URh2O6 (space group P42/mnm, No. 136), absolute temperature 600 K
functional: r2SCAN
phonon thermal conductivity: 9.7 W/(m·K)
isotopically pure lattice thermal conductivity: 9.7 W/(m·K)
κ_L at 100 nm grain size: 6.9 W/(m·K)
phononic thermal diffusivity: 3.0 mm²/s
isochoric heat capacity Cv: 3.24 MJ/(m³ K)
anharmonic phonon line width in % of frequency (heat-capacity-weighted average): 1.7

Ba2AlRuO6 (space group R-3m), at 300 K
functional: r2SCAN
third-order force as a percentage of the second-order force for classical thermal displacements: 15
Γ_4ph as a percentage of Γ_total for heat-carrying phonons: 8
percentage contribution of tunneling to thermal conductivity: 9

Ta2BaO6 (space group P-31m, No. 162), ε_biax = +3% in the (11-20) plane
functional: r2SCAN
lattice parameter a: 5.441 Å
cell length c: 5.853 Å
crystal density: 6.777 g/cm^3
mean nearest-neighbour (NN) spacing: 2.072 Å
shortest center-to-vertex distance in the Ta coordination polyhedron: 1.977 Å
longest Ta bond length in the first coordination shell: 2.003 Å
measured: unstrained Ta2BaO6 (hexagonal, P6/mmm): density 7.65 g/cm³ (experimental density)

NbAs (space group P-6m2, No. 187)
functional: r2SCAN
size of the As NMR quadrupolar coupling C_Q: 12.6 MHz
highest nuclear quadrupole resonance frequency of arsenic: 6.28 MHz

HfSe3 (space group P21/m, No. 11), P incorporated on the Se sublattice (P_Se), reduced coordinates (0.61, 0.25, 0.83), position 2e
functional: r2SCAN+rVV10 with HSE06 band edges
acceptor ionization energy (0/-): 0.43 eV
E_CBM - E(0/-): 0.52 eV

AuPd9Ti2 (space group P4/mmm, No. 123)
functional: r2SCAN
N_3d(E_F) of Ti in states/(eV·Ti atom): 0.36
N_4d(E_F) of Pd in states/(eV·Pd atom): 0.42
N_5d(E_F) of Au in states/(eV·Au atom): 0.20

Ca2AsI (space group R-3m, No. 166)
functional: PET-OMAD-S (machine-learned potential)
remark: without LO-TO splitting
highest phonon wavenumber at q = 0 (without LO–TO splitting): 220 cm^-1

wurtzite-derived Mg2PN3, hole transport
functional: PBEsol on HSE06 bands
total density-of-states effective mass at room temperature: 2.4 m_0
effective DOS at room temperature: 9.2 ×10¹⁹ per cm³
calculated Seebeck coefficient S at room temperature and 1 × 10¹⁸ cm⁻³: 550 μV K⁻¹
modelled peak thermoelectric power factor at room temperature: 10 μW/(cm K²)
ε_∞: 3.80
ε_s: 9.3

Sn2GeTe3 (space group Pm)
functional: r2SCAN+rVV10
density of states effective mass for electrons: 0.20 m_0
effective conduction band density of states (300 K): 2.3e+18 cm^-3
energy separation to the next conduction band: 0.11 eV
m_h*: 0.095 m_0
density-of-states mass m_d* for holes: 0.10 m_0
VB effective density of states at room temperature: 7.9e+17 cm^-3

cubic perovskite ZrBaS3
functional: LDA
lowest Γ-point phonon frequency excluding acoustic modes (imaginary reported as negative): -60.49 cm^-1
double refraction (n_e − n_o): 0.000

AgTeS2Br (space group P21/m)
functional: r2SCAN+rVV10
electronic density of states N(E_F) with SO coupling: 0.05 per eV per atom

UFeBa2O6 (space group Fm-3m, No. 225), absolute temperature 300 K
functional: r2SCAN+U
wavenumber below which modes carry 50% of the heat in a polycrystal with 100 nm grains: 117 cm^-1
wavenumber below which modes carry 90% of the heat in a polycrystal with 100 nm grains: 314 cm^-1

RuZrP2 (space group Pmn21, No. 31)
functional: r2SCAN+rVV10
crystal density: 6.54 g/cm^3
energy relative to competing phases: 192 meV/atom
atomization energy per atom: 5.87 eV per atom
electronic DOS g(E_F): 0.18 per eV per atom

ordered RhSb0.25As0.75 (space group Pm, No. 6)
functional: r2SCAN
C11: 244 GPa
C12: 139 GPa
C13: 122 GPa
C22: 233 GPa
C23: 122 GPa
C33: 205 GPa

PtCu4O5 (space group P2/m, No. 10)
functional: r2SCAN
Θ_CW: -143 K

GaCuRh2 (space group Fm-3m, No. 225)
functional: r2SCAN
N_4d(E_F) of Rh in states/(eV·Rh atom): 1.15
N_3d(E_F) of Cu in states/(eV·Cu atom): 0.60
N_4s(E_F) of Ga in states/(eV·Ga atom): 0.035
N_4p(E_F) of Ga in states/(eV·Ga atom): 0.15

MoYC2 (space group Pnma, No. 62)
functional: PBEsol
formation energy per atom: -0.33 eV per atom

zinc-blende CdSe (space group F-43m)
functional: r2SCANh
computed E_g: 1.56 eV
measured: band gap 1.7 eV (zincblende, 300 K)

BaCaPd2 (space group Amm2)
functional: r2SCAN
n(Ba 5p) per atom summed over filled states: 6.0
centroid of the occupied Ba 5p PDOS (E_F = 0): -13.40 eV
n(Pd 4d) per atom summed over filled states: 9.7
centroid of the occupied Pd 4d PDOS (E_F = 0): -2.46 eV

C5H9ErN2O8 (space group C2221, No. 20)
functional: r2SCAN+rVV10
incompressibility: 48 GPa

C10H16ClN (space group P21)
functional: r2SCAN+rVV10
b-axis hole effective mass: 3.0 m_0
hole effective mass along the a axis: 3.9 m_0
hole effective mass m_h* normal to the (001) plane: 26 m_0

Zn2PdMg (space group I4/mmm, No. 139)
functional: r2SCAN+rVV10
spin polarization of the current (negative for minority spin): 0.00 %
v_F (rms): 11.50 10⁵ m/s
min. plasma freq. over all directions: 5.22 eV
resistivity × mean free path (ρλ): 12.2 10⁻¹⁶ Ω m²
ρλ along the best axis: 10.6 10⁻¹⁶ Ω m²
ρ × λ (worst-case axis): 17.4 10⁻¹⁶ Ω m²

Rh3Th (space group Pm-3m, No. 221)
functional: rVV10
net magnetic moment μ: 0.00 μB/atom

ErTl2F5 (space group Immm, No. 71)
functional: r2SCAN
volume: 20.0 A^3/atom